Calculated properties

formula & space group & method & remark & total spin moment [μB/formula unit] \\
\hline
BFe3 & I-42m & HISS & - & 7.98 \\
Cu4Os3Ti5 & P4/mmm & DFT-PBE & - & 0.00 \\
InMg & Fd-3m & DFT (r2SCAN) & - & 0.00 \\
FeNiPt & Amm2 & DFT (r2SCAN) & - & 4.18 \\
BaF7InYb & P2/c & DFT (r2SCAN) & the magnetic order is undecided & 0.01 \\
BaCaCo2O5 & P4/mmm & DFT-PBEsol & another spin order may be lower & 3.45 \\
F7NiSr2 & C2/m & r²SCAN+U & - & 0.00 \\
MgMn2(PO4)2 & C2/c & r²SCAN+U & - & 0.00 \\
Fe5In4Mn & P4/mmm & DFT-PBEsol & another spin order may be lower & 11.78 \\
Fe2MnSn & Cmcm & DFT (r2SCAN) & - & 8.6 \\
AsMn3 & Cmcm & DFT (r2SCAN) & - & 0.00 \\
Mn2FePb3 & Cmmm & MGGAC & - & 9.17 \\
AlCrO6Sb & P-31c & DFT-PBE & - & 2.00 \\
Cl6NPSi & P-1 & r²SCAN+D4 & - & 0.00 \\
Mn2CdSi & P4/mmm & optPBE-vdW & another spin order may be lower & 4.68 \\
Al2MgN4Si & I-42m & r²SCANh & - & 0.00 \\
CuFeGa2Rh4 & P4/mmm & DFT (r2SCAN) & - & 4.87 \\
Se4Zr5 & I4/m & DFT (r2SCAN) & - & 0.00 \\
Bi4La3Pd3 & I-43d & DFT (r2SCAN) & - & 0.00 \\
Be2ISb & I-42d & HSE06+D3 & - & 0.00 \\
C12H12Cl4CuN2 & P-1 & DD-RSH-CAM & other calculations of this phase find no net moment & 1.00 \\
CePtSn & F-43m & DFT (r2SCAN) & - & 0.00 \\
CsF6KMo & F-43m & DFT (LDA) & another spin order may be lower & 2.00 \\
Bi2O5Sr2 & P-3 & r²SCAN+rVV10 & - & 0.00 \\